Calculations on Cd₆S₃TeSe₂ [P31m] with PBE yield a volume of the unit cell of 345.8 Å³ and a number of formula units Z of 1. Calculations on Sr₂ZrTiO₆ [P4/mmm] with MACE-MPA-0+D3(BJ) (machine-learned potential) yield a volume of the unit cell (10 atoms) of 133.3 Å³ and a volume per atom of 13.33 Å³. With optB86b-vdW, we obtain for greenockite (CdS) a volume of the unit cell of 101.3 Å³ and a number of formula units Z of 2. Calculations on In₃SbSe₂ [Fmmm] with PBEsol yield a volume of the unit cell (24 atoms) of 610.9 Å³. With PW91, we obtain for δ-VN a volume of the unit cell of 70.29 Å³ and a number of formula units Z of 4. Calculations on Zr₄S₅Se₂Te [P3m1] with rev-vdW-DF2 yield a volume of the unit cell of 291.7 Å³, a number of formula units Z of 1 and a volume per atom of 24.31 Å³. Calculations on ErMg₂ [P6₃/mmc] with PBEsol yield a volume of the unit cell (Z = 4) of 313.5 Å³. Calculations on ScFBrI [R3m] with rVV10 yield a volume of the unit cell (hexagonal axes) of 282.7 Å³ and a number of formula units Z of 3. With MACE-MPA-0 (machine-learned potential), we obtain for Sr₄LaZn [P4/mmm] a volume of the unit cell of 255.2 Å³ and a number of atoms in the cell of 6. With rVV10, we obtain for HfSbSe₄ [C2/m] a volume of the unit cell (Z = 2) of 322.0 Å³. With r²SCAN, we obtain for CsFe₂As₂ [I4/mmm] a volume of the unit cell (10 atoms) of 243.1 Å³. With SevenNet-l3i5 (machine-learned potential), we obtain for Mn₅HgSe₃Te₃ [P3m1] a volume of the unit cell (Z = 1) of 358.0 Å³. With PET-MAD-S 1.6 (machine-learned potential), we obtain for BaSr₃Ta₄Ir₄ [I4mm] a volume of the unit cell of 631.6 Å³ and a number of atoms in the cell of 24. Calculations on Pt₆ZnSb [Fm-3m] with r²SCAN yield a volume of the unit cell (32 atoms) of 500.5 Å³. Calculations on SrMg₂InAl [I4mm] with PBEsol yield a volume of the unit cell of 262.1 Å³ and a number of atoms in the cell of 10. With r²SCAN, we obtain for LuAuBe [P6₃/mmc] a volume of the unit cell (6 atoms) of 107.2 Å³. Calculations on Sc₄Hf₂Tc₃Al₃ [P-3m1] with r²SCAN yield a volume of the unit cell (Z = 1) of 215.0 Å³ and a volume per atom of 17.92 Å³. With PBEsol, we obtain for Sr₂Sc₃InO₈ [Cm] a volume of the unit cell of 352.9 Å³ and a number of formula units Z of 2. With PET-OMat-S (machine-learned potential), we obtain for MnCd₃O₄ [Pm-3m] (remark: not the ground state) a volume of the unit cell (8 atoms) of 105.4 Å³. With PBEsol, we obtain for BP [Fm-3m] a volume of the unit cell (8 atoms) of 79.15 Å³. Calculations on ZrCo₂B [R-3m] with PBE yield a volume of the unit cell (hexagonal axes) of 147.8 Å³, a number of formula units Z of 3 and a volume per atom of 12.32 Å³. With PBE, we obtain for SrMgSe₂ [R-3m] a volume of the unit cell (hexagonal axes) of 309.6 Å³ and a number of atoms in the cell of 12. With PBEsol, we obtain for HfAgGe [I4/mmm] a volume of the unit cell (12 atoms) of 210.7 Å³. With MACE-MPA-0 (machine-learned potential), we obtain for Pt₂CoPdGe₂Si₂ [Pm] a volume of the unit cell of 119.9 Å³ and a number of atoms in the cell of 8.